Computed values

NbMoCo<sub>2</sub>Si<sub>2</sub> in No. 31
functional: r²SCAN
average distance d<sub>avg</sub> from Mo to the 11 nearest atoms: 2.708 Å